DFT results

r2SCAN+rVV10 predicts that Y4Bi2SbSe in P2/m has an interband contribution to ε2 at 0.5 eV of 1.6, an interband contribution to ε2 at 0.75 eV of 0.89, an interband contribution to ε2 at 1 eV of 2.8, an interband contribution to ε2 at 1.25 eV of 5.9, an interband contribution to ε2 at 1.5 eV of 6.8 and an interband contribution to ε2 at 2 eV of 9.8.
DFT (r2SCAN) predicts that Nb5B6 in Cmmm has a vibrational free energy at 50 K of 78 meV/atom, a vibrational free energy at 100 K of 77 meV/atom, a vibrational free energy at 200 K of 72 meV/atom, a vibrational free energy at 298 K of 60 meV/atom, a vibrational free energy at 600 K of -10 meV/atom and a vibrational free energy at 1000 K of -157 meV/atom.
DFT (PBEsol) predicts that α-Li2IrO3 in C2/m has an atomic volume of 9 Å³/atom.
DFT (r2SCAN) gives CaSe3Y2 in P-3m1 a Re εr at 633 nm wavelength of -4.2 and an imaginary part of the relative permittivity at 633 nm of 3.5.
hybrid DFT (HSE06) predicts that GaLa3MnSe7 in P6_3 has a calculated minimum vertical gap between the valence and conduction bands of 2.84 eV.
r2SCAN+U predicts that O7SrV3 in Pnma has a density of states effective mass for electrons of 14 m₀, an effective density of states in the conduction band at 300 K of 1.3e+21 cm^-3, a separation between the lowest conduction band and the next one of the same spin of 0.00 eV, a valence-band hole effective mass of 10 m₀, a density-of-states mass md* for holes of 13 m₀ and a Nv at 300 K of 1.1e+21 cm^-3.
r2SCAN with spin–orbit coupling gives MgMnZn6 in Pmm2 a spin magnetization of 0.38 T.
hybrid DFT (HSE06) gives ordered Ba0.5Sr0.5TaNO2 in I4mm (remark: doubtful: it includes the strain energy of another functional's geometry) a ΔE_mix vs. P4mm SrTaNO2 and P4mm BaTaNO2 of 5.047 meV/atom.
DFT (r2SCAN) predicts that Ba2Au3GaSn4 in P-4m2 has an electric field gradient Vzz at Ba of 4.03 ×10²¹ V/m², an EFG asymmetry parameter η at the Ba site of 0.92, a Ba quadrupolar coupling constant CQ (absolute value) of 23.0 MHz, a highest NQR transition frequency for Ba of 13.0 MHz, an electric field gradient Vzz at Ga of -5.79 ×10²¹ V/m² and an EFG asymmetry parameter η at the Ga site of 0.00.
DFT (r2SCAN) predicts that PtZr in Pnma has a position of the reflectivity dip of 410 nm and a reflectance at the dip of 41 %.
hybrid DFT (HSE06) predicts that Mo2O9Zn3 in P2_1/m has a calculated minimum vertical gap between the valence and conduction bands of 4.58 eV.
r2SCAN shifted to the HSE06 gap predicts that N2O12Ra3Si6 in P-3 has a refractive index extrapolated to infinite wavelength of 1.71, a high-frequency dielectric constant of 2.92, a n(589 nm) of 1.72, a birefringence in the long-wavelength limit of 0.013, a birefringence at 589 nm of 0.013 and an Abbe no. of 69.
r2SCAN with HSE06 band edges gives interstitial Sn in Sn(SO3)2 in P21/c (remark: further charges may be stable) a zero-phonon energy for electron capture at a centre of charge +3 of 4.01 eV, a dFC (electron capture, initial charge state +3) of 1.07 eV, an average vibrational quantum for electron capture by a centre of charge +3 of 58 meV, a classical energy barrier to non-radiative electron capture by the defect in charge state +3 of 2.02 eV, a vertical emission energy for radiative electron capture by the +3 state of 2.94 eV and an emission bandwidth at 300 K for electron capture by a center of charge +3 of 0.65 eV.
r2SCAN+rVV10 with HSE06 band edges predicts that the AgBr(110) [Fm-3m]/LaCrO3(100) [Pnma] heterojunction has a valence-band edge of AgBr above that of LaCrO3 of -0.310 eV and a conduction-band edge of AgBr above that of LaCrO3 of -2.77 eV.
r2SCAN+rVV10 predicts that As2Ge2Sr in P4_2mc has an electric field gradient Vzz at As of -19.4 ×10²¹ V/m², an EFG asymmetry parameter η at the As site of 0.45, an As quadrupolar coupling constant CQ (absolute value) of 146 MHz and a highest NQR transition frequency for As of 75.5 MHz.
r2SCAN+rVV10 gives I6PbTh in P-31c a compression modulus of 18 GPa.